DFT results

Q: What does r²SCAN+rVV10 give for P-4m2 InGaSb2(100) [zincblende (110)] on a R-3 ScCl3(0001) substrate?
A: The work of separation is 0.156 J/m², the shortest distance across is 3.66 Å and the interface dipole is 0.0335 eV.